First-principles data

[r2SCAN+rVV10 with HSE06 band edges] MgS(100) with a Cu2ZnGeSe4(001) overlayer: valence-band offset (Cu2ZnGeSe4 minus MgS) = 1.42 eV, conduction-band offset (Cu2ZnGeSe4 minus MgS) = -1.62 eV